r2SCAN with HSE06 band edges predicts that the PdSi/GaAs(001) interface (remark: this method failed a lab check: a barrier's change between two contacts on one III–V crystal; this method failed a lab check: a barrier's change between two nitrides or other such compounds on Si or Ge) has an electron Schottky barrier of 0.73 eV and a hole Schottky barrier of 0.49 eV. r2SCAN+rVV10 with HSE06 band edges gives Pm-3m TiRu(111) on P21/c Ba2Bi2O5(10-1) (remark: this method failed a lab check: a barrier's change between two metals on one substrate) an electron Schottky barrier of -0.0847 eV and a hole Schottky barrier of 2.81 eV. r2SCAN+rVV10 with HSE06 band edges gives monoclinic NbSe3(001) deposited on SiO2(001) (I-42d) (remark: this method failed a lab check: a barrier's change between two metals on one substrate) an electron Schottky barrier of 3.29 eV and a hole Schottky barrier of 4.54 eV. r²SCAN gives Si→Ge substitution at the NiSi2/Si(111) interface (type A) (1.95×10¹⁴ cm⁻²) (remark: an idealized interface; this method failed its lab check) an n-type Schottky barrier height of 0.52 eV and a Schottky barrier height to p-type material, φBp of 0.26 eV. r2SCAN with HSE06 band edges predicts that the Ni2In3/AlGaN2(10-10) interface (remark: this method failed its lab check) has an electron Schottky barrier of 2.16 eV and a hole Schottky barrier of 2.03 eV. r2SCAN+rVV10 with HSE06 band edges predicts that fcc Cu(100) deposited on 2H delafossite AgAlO2(10-10) (remark: this method failed a lab check: a barrier's change between two metals on one substrate) has an electron Schottky barrier of 1.20 eV and a hole Schottky barrier of 1.68 eV. r2SCAN+rVV10 with HSE06 band edges gives I41md NbP(103) on Fd-3m C(100) (remark: this method failed a lab check: a barrier's change between two metals on one substrate) an electron Schottky barrier of 4.30 eV and a hole Schottky barrier of 1.01 eV. r2SCAN+rVV10 with HSE06 band edges gives hexagonal Nb2AlC(0001) deposited on InSe(0001) (P6_3/mmc) (remark: this method failed a lab check: a barrier's change between two metals on one substrate) an electron Schottky barrier of 0.56 eV and a hole Schottky barrier of 0.56 eV.